First-principles data

BiAsTe3 in R3m
functional: r2SCAN+D3(BJ)
unit-cell volume (hexagonal axes, 15 atoms): 469.8 Å³

GaOCl in P21/m
functional: r2SCAN+D3(BJ)-ATM+SOC
unit-cell volume: 110.1 Å³
number of atoms in the cell: 6

ferberite (FeWO4) in P2/c
functional: HSEsol
unit-cell volume: 130.7 Å³
number of atoms in the cell: 12
volume per atom: 10.89 Å³

IrIn2 in Fm-3m, cubic
functional: PBE
unit-cell volume (12 atoms): 264.2 Å³

Ba2SrFe2TiO8 in P4/mmm
functional: r2SCAN+U
unit-cell volume: 185.4 Å³
number of atoms in the cell: 14
volume per atom: 13.24 Å³

Fe14AlSi in P4/mmm, tetragonal
functional: r2SCAN
unit-cell volume (Z = 1): 191.0 Å³
volume per atom: 11.94 Å³

LaHfRh in P4/nmm
functional: r2SCAN
unit-cell volume (Z = 2): 145.6 Å³

ZnPd3 in P63/mmc, hexagonal
functional: SevenNet-l3i5 (machine-learned potential)
unit-cell volume (8 atoms): 121.2 Å³
volume per atom: 15.15 Å³

rock-salt YS in Fm-3m, cubic
functional: LDA
unit-cell volume (Z = 4): 157.6 Å³

PtBi2 in P-3m1, trigonal
functional: r2SCAN
unit-cell volume: 83.04 Å³
number of formula units Z: 1
volume per atom: 27.68 Å³

kotulskite (PdTe) in P63/mmc
functional: r2SCAN
unit-cell volume (4 atoms): 86.98 Å³

Ga3AlPAs3 in Cm, monoclinic
functional: PET-OMAD-S (machine-learned potential)
unit-cell volume: 353.3 Å³
number of formula units Z: 2

LaPt in Cmcm, orthorhombic
functional: r2SCAN+rVV10
unit-cell volume: 199.1 Å³
number of formula units Z: 4
volume per atom: 24.89 Å³

Zr4LiZn3 in P4/mmm, tetragonal
functional: r2SCAN
unit-cell volume (8 atoms): 147.9 Å³

Sr2ZrMnO6 in P4/mmm
functional: PBE
remark: not the ground state
unit-cell volume: 130.6 Å³
number of atoms in the cell: 10

YSc2InN4 in Cmme
functional: PBEsol
unit-cell volume: 394.7 Å³
number of formula units Z: 4

Cd2HgSSe2 in P1, triclinic
functional: HSE06
unit-cell volume: 335.1 Å³
number of atoms in the cell: 12

ordered Al0.25In0.75P in P-43m, cubic
functional: WC
unit-cell volume (8 atoms): 192.3 Å³
volume per atom: 24.03 Å³

TiO2 in P63/mmc, hexagonal
functional: PBE
unit-cell volume (12 atoms): 296.3 Å³

tetragonal WO3 in P4/nmm, tetragonal
functional: PET-OMAD-S (machine-learned potential)
unit-cell volume: 111.3 Å³
number of formula units Z: 2
volume per atom: 13.91 Å³

AgMnF6 in P-1, triclinic
functional: r2SCAN+U
unit-cell volume (Z = 1): 101.5 Å³

Ta2VN3 in Ima2, orthorhombic
functional: PET-OMat-S (machine-learned potential)
unit-cell volume (24 atoms): 259.8 Å³

Ge5Sn3 in R3m, rhombohedral
functional: N12
unit-cell volume (hexagonal axes): 656.7 Å³
number of formula units Z: 3

Ti2BN in Cmcm, orthorhombic
functional: r2SCAN
unit-cell volume (48 atoms): 482.4 Å³
volume per atom: 10.05 Å³

Sc4Ru2Zn in R-3m, rhombohedral
functional: r2SCAN
unit-cell volume (hexagonal axes, Z = 3): 393.8 Å³

Si3Ge in P-4m2, tetragonal
functional: Tersoff (force field)
unit-cell volume: 82.56 Å³
number of formula units Z: 1

NaVMoO6 in Cm, monoclinic
functional: r2SCAN
unit-cell volume (18 atoms): 231.5 Å³
volume per atom: 12.86 Å³

ScAlGeO5 in Pbam, orthorhombic
functional: r2SCAN
unit-cell volume (Z = 4): 316.8 Å³

Nb2Ag in Fmmm, orthorhombic
functional: HSE06
unit-cell volume (Z = 4): 211.4 Å³
volume per atom: 17.62 Å³

Cs2O in R-3m
functional: rev-vdW-DF2
unit-cell volume (hexagonal axes, 18 atoms): 599.1 Å³

CdHgZn2S4 in P3m1, trigonal
functional: MACE-MPA-0 (machine-learned potential)
unit-cell volume: 186.5 Å³
number of formula units Z: 1

ZrNbCu2Ge4 in P4mm, tetragonal
functional: r2SCAN
unit-cell volume (Z = 1): 126.3 Å³